{"formula": "AgBiCuF6", "sg": "C2/c", "xc": "r²SCAN", "nearest neighbours (Cu–F) [Å]": 1.88, "nearest neighbours (Bi–F) [Å]": 2.19, "nearest neighbours (Ag–F) [Å]": 2.37}
{"formula": "BaO₆Rh₂", "sg": "P3̄1m, no. 162", "xc": "r²SCAN", "nearest neighbours (Rh–O) [Å]": 1.94, "nearest neighbours (Ba–O) [Å]": 2.69}
{"formula": "Hf₄NiSi", "sg": "P4/mcc, no. 124", "xc": "r²SCAN", "nearest neighbours (Ni–Ni) [Å]": 2.60, "nearest neighbours (Si–Si) [Å]": 2.60, "nearest neighbours (Hf–Ni) [Å]": 2.73}
{"formula": "NiPd₂Zn₉", "sg": "P1̄, no. 2", "xc": "r²SCAN", "nearest neighbours (Ni–Zn) [Å]": 2.53, "nearest neighbours (Pd–Zn) [Å]": 2.54, "nearest neighbours (Zn–Zn) [Å]": 2.58}
{"formula": "ordered Na₀.₅Li₀.₅TlCl₄", "sg": "I4̄, no. 82", "xc": "r²SCAN+rVV10", "nearest neighbours (Tl–Cl) [Å]": 2.46, "nearest neighbours (Li–Cl) [Å]": 2.60, "nearest neighbours (Na–Cl) [Å]": 2.72}
{"formula": "Zr8Pd3Au", "sg": "P4/mmm", "xc": "r²SCAN", "nearest neighbours (Zr–Pd) [Å]": 2.89, "nearest neighbours (Zr–Au) [Å]": 2.99}
{"formula": "BNi₂Rh₄Sc₂", "sg": "I4/mmm, no. 139", "xc": "r²SCAN", "nearest neighbours (Ni–B) [Å]": 1.98, "nearest neighbours (Rh–B) [Å]": 2.06, "nearest neighbours (Sc–Rh) [Å]": 2.75}
{"formula": "CsCl-type RbI", "sg": "Pm-3m", "xc": "r²SCAN+rVV10", "nearest neighbours (Rb–I) [Å]": 3.78}
{"formula": "Fe₄Mn₅O₁₂", "sg": "P1̄, no. 2", "xc": "r²SCAN+U", "nearest neighbours (Mn–O) [Å]": 1.94, "nearest neighbours (Fe–O) [Å]": 1.99}
{"formula": "Sr3Zn2Ge3", "sg": "Cmcm", "xc": "r²SCAN", "nearest neighbours (Zn–Ge) [Å]": 2.64, "nearest neighbours (Ge–Ge) [Å]": 2.65, "nearest neighbours (Sr–Ge) [Å]": 3.17, "nearest neighbours (Sr–Zn) [Å]": 3.18}
{"formula": "zinc metagermanate (ZnGeO₃)", "sg": "Amm2, no. 38", "xc": "r²SCAN", "nearest neighbours (Ge–O) [Å]": 1.72, "nearest neighbours (Zn–O) [Å]": 2.01}
{"formula": "IrRhY₂", "sg": "Fm3̄m, no. 225", "xc": "r²SCAN", "nearest neighbours (Y–Ir) [Å]": 2.96, "nearest neighbours (Y–Rh) [Å]": 2.96}